ScVO2(SeO3)2 (P2_1/c, no. 14), Vac_O center, at (0.5, 0.57, 0.97) on a 4e lattice site by DD-RSH-CAM → transition level above valence band (-1/-2) 4.96 eV, transition level below conduction band (-1/-2) 0.79 eV
Sc2Ni3Rh3 (Pmmm) by r2SCAN + spin-orbit coupling → spin magnetisation 0.26 T
β-NbPd3 (Pmmn) by r2SCAN (remark: metallic, and in good metals electrons carry most of the heat) → bulk over shear modulus 2.56, longitudinal sound speed 5.42 km/s, transverse sound speed 2.75 km/s, mean sound speed 3.08 km/s, Debye temperature 369 K, minimum lattice thermal conductivity 0.99 W/(m K)
Cs2SiSb2 (C2/c) by r2SCAN+rVV10 → density 4.37 g/cm³, cohesive energy 2.84 eV/atom